Calculated properties

1. Ca2SiF8 (C2/m), at 600 K: r2SCAN meta-GGA cubic forces at classical thermal displacements percent of harmonic 21, four phonon percent of heat carrying phonons scattering 24, tunnelling percent of conductivity 26
2. CsTmCoS3 (Cmcm), absolute temperature 600 K: r2SCAN+rVV10 cubic forces at classical thermal displacements percent of harmonic 28, four phonon percent of heat carrying phonons scattering 21, tunnelling percent of conductivity 9
3. Na4CoTeO6 (P2/c), absolute temperature 300 K: r2SCAN+U cubic forces at classical thermal displacements percent of harmonic 17, four phonon percent of heat carrying phonons scattering 11, tunnelling percent of conductivity 12
4. CaFe2O4 (Cmcm), absolute temperature 600 K: r2SCAN+U cubic forces at classical thermal displacements percent of harmonic 21, four phonon percent of heat carrying phonons scattering 17, tunnelling percent of conductivity 26
5. Ti2Sn (P63/mmc), absolute temperature 300 K: r2SCAN meta-GGA cubic forces at classical thermal displacements percent of harmonic 14, four phonon percent of heat carrying phonons scattering 7, tunnelling percent of conductivity 1
6. CuZn2AlS4 (I-42m), absolute temperature 300 K: r2SCAN meta-GGA cubic forces at classical thermal displacements percent of harmonic 20, four phonon percent of heat carrying phonons scattering 13, tunnelling percent of conductivity 1
7. GaRuSbO6 (P42nm), absolute temperature 600 K: r2SCAN meta-GGA cubic forces at classical thermal displacements percent of harmonic 17, four phonon percent of heat carrying phonons scattering 7, tunnelling percent of conductivity 6
8. FeB4O7 (P21/m), at 300 K: r2SCAN+U cubic forces at classical thermal displacements percent of harmonic 10, four phonon percent of heat carrying phonons scattering 6, tunnelling percent of conductivity 6
9. LaNiTeO6 (C2), absolute temperature 300 K: r2SCAN+U cubic forces at classical thermal displacements percent of harmonic 14, four phonon percent of heat carrying phonons scattering 4, tunnelling percent of conductivity 3
10. Ca2NbMoO6 (P21/c), absolute temperature 600 K: r2SCAN+U cubic forces at classical thermal displacements percent of harmonic 22, four phonon percent of heat carrying phonons scattering 16, tunnelling percent of conductivity 25
11. BaSr(CO3)2 (C2/c), absolute temperature 300 K: r2SCAN meta-GGA cubic forces at classical thermal displacements percent of harmonic 13
12. NiIn2Se4 (P1), absolute temperature 600 K: r2SCAN+rVV10 cubic forces at classical thermal displacements percent of harmonic 30, four phonon percent of heat carrying phonons scattering 18, tunnelling percent of conductivity 12
13. SrBi2Al2O7 (R32), at 300 K: r2SCAN meta-GGA cubic forces at classical thermal displacements percent of harmonic 16
14. AuGaO2 (P63/mmc), at 300 K: r2SCAN meta-GGA cubic forces at classical thermal displacements percent of harmonic 17, four phonon percent of heat carrying phonons scattering 11, tunnelling percent of conductivity 1
15. Mg3MnN4 (Pmn21), absolute temperature 600 K: r2SCAN meta-GGA cubic forces at classical thermal displacements percent of harmonic 23, four phonon percent of heat carrying phonons scattering 8, tunnelling percent of conductivity 7
16. In4Sb3As (P-43m), at 300 K: r2SCAN+rVV10 cubic forces at classical thermal displacements percent of harmonic 19, four phonon percent of heat carrying phonons scattering 23, tunnelling percent of conductivity 2
17. BaCa2As2 (P-3m1), absolute temperature 600 K: r2SCAN+rVV10 cubic forces at classical thermal displacements percent of harmonic 26, four phonon percent of heat carrying phonons scattering 13, tunnelling percent of conductivity 5
18. Ca4OCl6 (P63mc), absolute temperature 300 K: r2SCAN meta-GGA cubic forces at classical thermal displacements percent of harmonic 19, four phonon percent of heat carrying phonons scattering 16, tunnelling percent of conductivity 40
19. ZnNiGaO4 (C2/c), absolute temperature 600 K: r2SCAN+U cubic forces at classical thermal displacements percent of harmonic 22, four phonon percent of heat carrying phonons scattering 7, tunnelling percent of conductivity 6
20. Ca5As4P4 (C2/m), absolute temperature 600 K: r2SCAN meta-GGA cubic forces at classical thermal displacements percent of harmonic 26, four phonon percent of heat carrying phonons scattering 23, tunnelling percent of conductivity 19
21. Cs2Pt3Se4 (Fmmm), absolute temperature 300 K: r2SCAN+rVV10 cubic forces at classical thermal displacements percent of harmonic 21, four phonon percent of heat carrying phonons scattering 16, tunnelling percent of conductivity 4
22. Mg6Sn2Ge (Immm), absolute temperature 300 K: r2SCAN meta-GGA cubic forces at classical thermal displacements percent of harmonic 21, four phonon percent of heat carrying phonons scattering 5, tunnelling percent of conductivity 4
23. Ho3CuSiS7 (P63), absolute temperature 300 K: r2SCAN meta-GGA cubic forces at classical thermal displacements percent of harmonic 16, four phonon percent of heat carrying phonons scattering 8, tunnelling percent of conductivity 10
24. YbB2O4 (Pbcn), absolute temperature 300 K: r2SCAN meta-GGA cubic forces at classical thermal displacements percent of harmonic 14, tunnelling percent of conductivity 6